Simulation summary

Calculations on Mn2 Ta1 Te6 (C2/m, #12) with r2SCAN+rVV10 yield a manganese 3d density of states at the Fermi energy per eV per manganese atom of 0.24, a tantalum 5d density of states at the Fermi energy per eV per tantalum atom of 0.63, a tellurium 5s density of states at the Fermi energy per eV per tellurium atom of 0.009 and a tellurium 5p density of states at the Fermi energy per eV per tellurium atom of 0.37.
Calculations on Ca3 Ga3 In2 (Cmcm, #63) with r2SCAN yield a calcium 3d density of states at the Fermi energy per eV per calcium atom of 0.22, an indium 5s density of states at the Fermi energy per eV per indium atom of 0.023, an indium 5p density of states at the Fermi energy per eV per indium atom of 0.14, a gallium 4s density of states at the Fermi energy per eV per gallium atom of 0.023 and a gallium 4p density of states at the Fermi energy per eV per gallium atom of 0.28.
Calculations on P2 Ru2 Sm1 (I4/mmm, #139) with r2SCAN yield a samarium 5d density of states at the Fermi energy per eV per samarium atom of 0.52, a ruthenium 4d density of states at the Fermi energy per eV per ruthenium atom of 0.49 and a phosphorus 3p density of states at the Fermi energy per eV per phosphorus atom of 0.15.
With r2SCAN, we obtain for C3 Ga1 Ta4 (P6_3/mmc, #194) a tantalum 5d density of states at the Fermi energy per eV per tantalum atom of 0.45, a gallium 4s density of states at the Fermi energy per eV per gallium atom of 0.052, a gallium 4p density of states at the Fermi energy per eV per gallium atom of 0.17 and a carbon 2p density of states at the Fermi energy per eV per carbon atom of 0.098.
With r2SCAN, we obtain for Al4 Ca3 Ga4 (Immm, #71) a calcium 3d density of states at the Fermi energy per eV per calcium atom of 0.25, a gallium 4s density of states at the Fermi energy per eV per gallium atom of 0.050, a gallium 4p density of states at the Fermi energy per eV per gallium atom of 0.19 and an aluminum 3p density of states at the Fermi energy per eV per aluminum atom of 0.14.
Calculations on Rh2 Sr1 Zr1 (P4/mmm, #123) with r2SCAN yield a strontium 4d density of states at the Fermi energy per eV per strontium atom of 0.25, a zirconium 4d density of states at the Fermi energy per eV per zirconium atom of 0.28 and a rhodium 4d density of states at the Fermi energy per eV per rhodium atom of 0.25.
Calculations on C15 GdFe2 (Fd-3m) with r2SCAN yield a gadolinium 5d density of states at the Fermi energy per eV per gadolinium atom of 0.45, a gadolinium 4f density of states at the Fermi energy per eV per gadolinium atom of 0.009 and an iron 3d density of states at the Fermi energy per eV per iron atom of 0.66.
Calculations on Mg5 Zn1 (Amm2, #38) with r2SCAN yield a zinc 3d density of states at the Fermi energy per eV per zinc atom of 0.005.
With r2SCAN, we obtain for Al1 Fe1 Mn2 (Pmmm, #47) a manganese 3d density of states at the Fermi energy per eV per manganese atom of 0.39, an iron 3d density of states at the Fermi energy per eV per iron atom of 0.68 and an aluminum 3p density of states at the Fermi energy per eV per aluminum atom of 0.28.
Calculations on Ca4ScAg5 (P4/mmm) with r2SCAN yield a calcium 3d density of states at the Fermi energy per eV per calcium atom of 0.82, a scandium 3d density of states at the Fermi energy per eV per scandium atom of 1.20 and a silver 4d density of states at the Fermi energy per eV per silver atom of 0.039.
Calculations on YbAl3 (Pm-3m) with r2SCAN yield an ytterbium 5d density of states at the Fermi energy per eV per ytterbium atom of 0.45, an ytterbium 4f density of states at the Fermi energy per eV per ytterbium atom of 0.72 and an aluminum 3p density of states at the Fermi energy per eV per aluminum atom of 0.19.
With r2SCAN, we obtain for Ni15Ge4Si (P4/mmm) a nickel 3d density of states at the Fermi energy per eV per nickel atom of 0.61, a germanium 4s density of states at the Fermi energy per eV per germanium atom of 0.00, a germanium 4p density of states at the Fermi energy per eV per germanium atom of 0.059 and a silicon 3p density of states at the Fermi energy per eV per silicon atom of 0.053.
With r2SCAN, we obtain for Ti4Ni2N (Fd-3m) a titanium 3d density of states at the Fermi energy per eV per titanium atom of 0.98, a nickel 3d density of states at the Fermi energy per eV per nickel atom of 0.54 and a nitrogen 2p density of states at the Fermi energy per eV per nitrogen atom of 0.020.
With r2SCAN, we obtain for MoCrIr6 (P-6m2) a molybdenum 4d density of states at the Fermi energy per eV per molybdenum atom of 0.55, a chromium 3d density of states at the Fermi energy per eV per chromium atom of 0.94 and an iridium 5d density of states at the Fermi energy per eV per iridium atom of 0.52.
Calculations on B1 Ba2 P1 Pt6 (R-3m, #166) with r2SCAN yield a barium 5d density of states at the Fermi energy per eV per barium atom of 0.22, a platinum 5d density of states at the Fermi energy per eV per platinum atom of 0.36, a boron 2p density of states at the Fermi energy per eV per boron atom of 0.24 and a phosphorus 3p density of states at the Fermi energy per eV per phosphorus atom of 0.21.
With r2SCAN, we obtain for Al1 Au6 Ba2 Ge1 (Immm, #71) a barium 5d density of states at the Fermi energy per eV per barium atom of 0.42, a gold 5d density of states at the Fermi energy per eV per gold atom of 0.050, an aluminum 3p density of states at the Fermi energy per eV per aluminum atom of 0.35, a germanium 4s density of states at the Fermi energy per eV per germanium atom of 0.069 and a germanium 4p density of states at the Fermi energy per eV per germanium atom of 0.38.